First-principles data

Calculations on trigonal VWAl (space group P3m1) with PBEsol+DMFT yield a Sommerfeld parameter γ of 3.036 mJ/(mol K²).